DFT results

With Boltzmann equation in the hybrid HSE06, with Cd's mass set to 65.4, we obtain for columbite CdTa2O6 (temperature: 300, mass of: Cd, mass: 65.4) an off-diagonal share of the phonon thermal conductivity at room temperature in an HSE06 BTE calculation with the mass of one atomic species changed of 16.24 %, a relative contribution of four-phonon processes to the scattering of heat-carrying modes at room temperature, from the HSE06 Boltzmann transport equation with the atomic mass of one element modified of 6.8 %, a 50% heat accumulation mean free path Λ50 at room temperature from the Boltzmann transport equation (HSE06, mass substitution on one element) of 26.5 nm, a κ_lat(300 K) along the a axis from the BTE with HSE06 force constants and mass substitution on one element of 3.63 W/(m·K), a κph,b (300 K, HSE06 BTE, modified mass for one atomic species) of 3.19 W/(m·K) and a HSE06 phonon thermal conductivity in the c direction at room temperature from the Boltzmann transport equation with the mass of one atomic species changed of 4.72 W/(m·K).
Calculations on KAgV2Te2O12 (Cc) (temperature: 300, mass of: K, mass: 107.9) with Boltzmann equation in the hybrid HSE06, with K's mass set to 107.9 yield an off-diagonal share of the phonon thermal conductivity at room temperature in an HSE06 BTE calculation with the mass of one atomic species changed of 55.69 %, a relative contribution of four-phonon processes to the scattering of heat-carrying modes at room temperature, from the HSE06 Boltzmann transport equation with the atomic mass of one element modified of 12.3 %, a 50% heat accumulation mean free path Λ50 at room temperature from the Boltzmann transport equation (HSE06, mass substitution on one element) of 1.4 nm, a κ_lat(300 K) along the a axis from the BTE with HSE06 force constants and mass substitution on one element of 1.08 W/(m·K), a κph,b (300 K, HSE06 BTE, modified mass for one atomic species) of 1.33 W/(m·K) and a HSE06 phonon thermal conductivity in the c direction at room temperature from the Boltzmann transport equation with the mass of one atomic species changed of 1.26 W/(m·K).